According to r2SCAN+rVV10, FrRbSb3 (Fmmm) has a ⟨q_Bader⟩(Fr) of 0.73 e, a ⟨q_Bader⟩(Rb) of 0.76 e and a ⟨q_Bader⟩(Sb) of -0.50 e.